{"formula": "Cd3Te2S", "sg": "#156", "case": "free carriers (electrons)", "xc": "r2SCAN+SOC", "remark": "The undoped crystal's own electrons and holes change the coefficient by 10 μV/K or more up to 10¹⁸ per cm³ at 600 K and up to 10¹⁹ at 900 K, and the second set's often at heavier doping and lower temperature too. Those values hang on the gap, and on giving electrons and holes the same relaxation time. r2SCAN usually makes a gap too narrow. HSE06 gives these bands a gap of 0.70 eV", "Seebeck coefficient at 600 K (doping 1e+18 per cm³) [μV/K]": -274, "Seebeck coefficient at 600 K (doping 1e+19 per cm³) [μV/K]": -143, "Seebeck coefficient at 600 K (doping 1e+20 per cm³) [μV/K]": -52}